According to DFT-LDA, monoclinic PbRuO₃ (P2₁/m) (at 6 GPa) (remark: doubtful) has a hole effective mass (harmonic mean over directions) of 0.560 mₑ.

In the lab, Ir (Fm-3m) shows a shear modulus of 210 GPa (fcc), a Young's modulus of 517 GPa, a Poisson's ratio of 0.26, a C11 of 580 GPa (fcc, 298 K) and a C12 of 242 GPa (fcc, 298 K). According to SCAN, face-centered cubic Ir has a shear modulus of a randomly oriented polycrystal of 262 GPa, a tensile modulus (isotropic) of 649 GPa, an isotropic Poisson ratio ν of 0.238, an elastic stiffness constant C11 of 702 GPa, an elastic stiffness constant C12 of 268 GPa and an elastic stiffness constant C13 of 268 GPa.